Computed values

Calculations on R-3m RbLaSe2(11-20) on P-3m1 ThCu2P2(10-11) with r2SCAN+rVV10 with HSE06 band edges yield a valence offset (film less substrate) of -1.64 eV and a conduction offset (film less substrate) of 0.88 eV. With DFT-r2SCAN, we obtain for BaSn(PO4)2 in P-3 a hole mass (in the ab plane) of 2.7 m_e and a hole mass (along c) of 1.6 m_e. Calculations on CaMg2Sb2 in P-3m1 (at T = 600 K) with r2SCAN+rVV10 yield a cubic forces at classical thermal displacements percent of harmonic of 28, a four phonon percent of heat carrying phonons scattering of 13 and a tunnelling percent of conductivity of 4. With DFT-HSE06, we obtain for the (10-2) surface of Pb2CrF7 in P21/c (ending in F over F, F and F, from the bulk band edges) a surface electron affinity of 2.97 eV. In experiments on MoSe2 (P63/mmc), the density is 6.9 g/cm³ (hexagonal, 298 K) and the cohesive energy is 4.55 eV per atom (heats of formation). With r2SCAN+rVV10, we obtain for 2H-molybdenum diselenide a density of 6.81 g/cm³, an energy above competing phases of -236 meV/atom and a cohesive energy of 4.56 eV/atom. Calculations on a random alloy of Ba3Nb1.5As0.5O8 in R-3m with DFT-r2SCAN yield a mixing energy of 1.3 meV/atom, an interaction parameter of 0.044 eV per shared site, a density of 5.39 g/cm³ and a volume above Vegard's law of -0.1 %. In experiments on GaN (P63mc), the defect level above the valence band is 169 meV, or 0.169 eV (for Ca, acceptor) and the defect level above the valence band is 169 meV, or 0.169 eV (for Ca, acceptor, ion-implanted, approximate). With DFT-HSE06, we obtain for Ca on Ga's site in wurtzite GaN in P63mc (remark: further charges may be stable) a transition level above valence band (0/-1) of 0.49 eV and a transition level below conduction band (0/-1) of 2.71 eV. With DFT-r2SCAN, we obtain for Ca2Mg2Cu in Ibam a permittivity at 633 nm (ε1) of -16 and a permittivity at 633 nm (ε2) of 8.0.